Calculated properties

| formula | symmetry | case | method | remark | lowest optical-branch frequency at the BZ center (negative for an imaginary mode) [cm^-1] |
|---|---|---|---|---|---|
| Fe6CdSi | R-3m, No. 166 | - | PET-OMat-S (machine-learned potential) | - | 106.0 |
| CSe2 | Cmce | at 4.5 GPa | HSE06+D3 | - | 50.08 |
| Zr3Ag3Cu2 | P-62m | - | EAM (force field) | doubtful: it relaxed to a cell whose proportions differ from the given one's by over 8% | 57.82 |
| Al5Ag | Pmma, No. 51 | - | DFT-PBEsol | - | 65.70 |